cubic La2Hf2O7(110)/bcc W(110) by r2SCAN+rVV10 (remark: this method missed its lab check) => zero-frequency relative permittivity of the film in the normal direction 25.1